| crystal | theory | remark | optical constant n at 1550 nm |
|---|---|---|---|
| amorphous Ge43Te33Se24 | r2SCAN with HSE06's shift | a learned potential made the glass | 3.946 |